Computed values

Task: estimate the DFT (r2SCAN) result for LaMg2InGe [I4mm].
Answer: volume of the unit cell (10 atoms) 244.3 Å³

Task: estimate the hybrid DFT (HSE06) result for hexagonal GeO₂ (germanium oxide) [No. 187].
Answer: volume of the unit cell (3 atoms) 32.70 Å³ and volume per atom 10.90 Å³